First-principles data

With DFT-r2SCAN, we obtain for V5WMo2 (#55) a bare Drude plasma energy of 4.12 eV, a minimum unscreened ħω_p over polarizations of 3.90 eV, a ħω of the lowest plasmon of 11.86 eV, a −Re(ε)/Im(ε) at a wavelength of 633 nm of 0.13, a fraction of incident sunlight absorbed by an opaque specimen of 34 % and a T_lum (film thickness 10 nm) of 14 %. With DFT-r2SCAN, we obtain for Ca4Rh7Sb6 (#229) a bare Drude plasma energy of 2.28 eV, a ħω of the lowest plasmon of 14.87 eV, a −Re(ε)/Im(ε) at a wavelength of 633 nm of 0.08, a fraction of incident sunlight absorbed by an opaque specimen of 44 %, a T_lum (film thickness 10 nm) of 25 % and a mean imaginary part of the interband dielectric function from 800 to 2500 nm of 35.